First-principles data

Within DFT (r2SCAN), the GaAs(110)–Nb₃In interface is found to have an energy per unit interface area of 0.50 J m⁻². the Si(110)–Rh₂Si interface was studied in DFT (r2SCAN), where its energy per unit interface area equals 0.13 J m⁻². Within DFT (r2SCAN), HfNi2Si2 on InP(110) is found to have an energy per unit interface area of 1.03 J m⁻². the AlGaAs₂(110)–ScCu₂Ga interface was studied in DFT (r2SCAN), where its energy per unit interface area equals 0.08 J m⁻².